Within PBEsol, ZrTi2N3 in No. 63 is found to have a conventional cell volume (Z = 4) of 246.2 Å³.
La6YSe8 in No. 225 was studied in PBEsol, where its conventional cell volume (Z = 4) equals 1717 Å³.